compound & symmetry & method & maximum atom-resolved spin moment [μ_B] \\
\hline
CrPbInF$_6$ & P3 & DD-r²SCANH & 2.900 \\